DFT results

Ir4ScSr [F-43m]
functional: GGA-PBEsol
unit cell volume: 419.0 Å³
number of atoms in the cell: 24

Ti3Cd2O8 [P6_3mc]
functional: r2SCANh
unit cell volume (Z = 2): 319.5 Å³
volume per atom: 12.29 Å³